Simulation summary

According to r2SCAN meta-GGA, FeTm₃Si₃ (space group C2/m, #12) has an elastic stiffness C44 of 86.0 GPa, an elastic stiffness C55 of 59.3 GPa, an elastic stiffness C66 of 80.3 GPa, an elastic stiffness C15 of -6.5 GPa, an elastic stiffness C25 of 0.1 GPa and an elastic stiffness C35 of 2.6 GPa.
At the r2SCAN meta-GGA level, a random alloy of CuAl0.625Ga0.375Se2 (space group I-42d) shows a formation energy of -0.69 eV/atom.
At the r2SCAN+rVV10 level, K2PbPuS4 (space group P2/m) shows an unsigned on-site spin magnetic moment (Pu, w/ SOC) of 3.85 μB.
According to r2SCAN meta-GGA, Fe₅WP₃ (space group Amm2, #38) has an elastic shear modulus of 83 GPa and a modulus of elasticity of 216 GPa.
According to DFT (PBEsol), TiVFeCo (space group F-43m) has a net magnetization of 0.42 μB/atom.
According to r2SCAN+rVV10, ScCl (space group R-3m, #166) has a net magnetization of 0.42 μB/atom.
According to HSE06 hybrid DFT, ZnTi₄C₂S (space group P-6m2, #187) (lattice fixed to that of V₄ZnC₂S) has a DOS within ~0.2 eV of EF of 0.309 states/eV per atom.
According to r2SCAN meta-GGA, IrLiNaCl₆ (space group P-31c, #163) has a site-projected magnetic moment of Ir of 0.51 μB and a site-projected magnetic moment of Cl of 0.05 μB.
At the HSE06 hybrid DFT level, MgHgTe2 (space group I-42d) shows a formation energy of -0.65 eV/atom.
At the HSE06 hybrid DFT level, BeSi2O5 (space group C2/m) shows a calculated E_gap of 7.40 eV.
According to r2SCAN+rVV10, La₅SiBi₂ (space group Pnma, #62) has a N(EF) of 0.64 per eV per atom.
At the r2SCAN+rVV10 with HSE06 band edges level, the WSe₂ (0001) (P6₃/mmc)/Au₂O₃ (100) (Fdd2) heterojunction shows an Ev(WSe₂) - Ev(Au₂O₃) of 1.53 eV and an Ec(WSe₂) - Ec(Au₂O₃) of 0.44 eV.
At the r2SCAN with HSE06 band edges level, a Bi antisite on the Ba site (Bi(Ba)) in monoclinic BiBa₂SbO₆ (remark: further charges may be stable) shows a zero-phonon energy for hole capture at a centre of charge 0 of 2.04 eV, a structural relaxation energy after a defect of charge 0 captures a hole of 1.65 eV, a ⟨ħω⟩ (h⁺ capture, initial q = 0) of 26 meV, a Huang–Rhys factor (lower bound) for hole capture in the 0 charge state of 62.3 and a classical barrier for nonradiative hole capture in charge state 0 of 0.02 eV.
According to r2SCAN meta-GGA, Al₃Ti (space group P6₃/mmc, #194) has an interband contribution to ε2 at 0.5 eV of 41, an interband contribution to ε2 at 0.75 eV of 36, an interband contribution to ε2 at 1 eV of 29, an interband contribution to ε2 at 1.25 eV of 26, an interband contribution to ε2 at 1.5 eV of 24 and an interband contribution to ε2 at 2 eV of 21.
According to r2SCAN meta-GGA, Cu₂LuLiF₈ (space group I422, #97) has a hole effective mass in the ab plane of 18 mₑ.
According to r2SCAN meta-GGA, Rh₆CoFe (space group P4/mmm, #123) has a plasma frequency of 5.88 eV, an RMS Fermi velocity of 4.70 ×10⁵ m/s, a ρ0 × λ of 7.40 ×10⁻¹⁶ Ω m², a plasma frequency along the direction where it is lowest of 5.60 eV, an ωp,max of 6.02 eV and a product of resistivity and electron mean free path along the most favourable axis of 7.13 ×10⁻¹⁶ Ω m².
According to r2SCAN meta-GGA, SiO₂ (space group C2/m, #12) has an incompressibility K of 39.4 GPa. Experiment gives SiO2 (amorphous, fused quartz) a bulk modulus of 36.5 GPa.
At the r2SCAN meta-GGA level, La2Rh2Zn (space group C2/c) shows a N(EF) of 0.51 per eV per atom.
According to r2SCAN meta-GGA, Al₇PAs₂Sb₄ (space group R3m, #160) (at a pressure of 2 GPa) has a calculated smallest direct gap of 0.828 eV.
At the HSE03 level, a (100)-oriented Ni₅ZrB₂ surface (space group Immm, #71) (5.1 Å thin film) shows a DOS within ~0.2 eV of EF of 0.423 states/eV per atom.
According to r2SCAN meta-GGA, Fe₂Ca₂Si₂N (space group C2/m, #12) has a nearest-neighbour bond length d(Fe–N) of 1.80 angstrom, a nearest-neighbour bond length d(Fe–Si) of 2.36 angstrom and a nearest-neighbour bond length d(Ca–N) of 2.55 angstrom.
According to r2SCAN+rVV10, C11H15CuN3O5 (space group P-1) has an electric field gradient (EFG) Vzz at copper nuclei of -5.73 ×10²¹ V/m², an electric field gradient asymmetry η at the copper nucleus of 0.66, an absolute value of the nuclear quadrupole coupling constant of copper of 30.5 MHz and a position of the highest-frequency peak in the copper NQR spectrum of 16.3 MHz.
According to r2SCAN meta-GGA, Pt₂Zr₄N (space group Fd-3m, #227) has a net magnetization of 0.00 μB/atom.
According to r2SCAN+rVV10, Zn₂SnO₄ (100) (Imma) [spinel (110)] covered by TiW (110) (Fd-3m) [bcc (110)] (remark: this method failed a lab check: work of separation) has a work of separation of 3.33 J/m2.